Compound; Space group; Theory; N 2p PDOS per atom integrated over occupied states; Occupied N 2p band centre relative to the VBM [eV]; H 1s PDOS per atom integrated over occupied states; Occupied H 1s band centre relative to the VBM [eV]; Cu 3d PDOS per atom integrated over occupied states; Occupied Cu 3d band centre relative to the VBM [eV]
C11H9Br3Cu2N2O2; P-1; r2SCAN+rVV10; 3.6; -5.33; 0.7; -6.25; 9.3; -2.29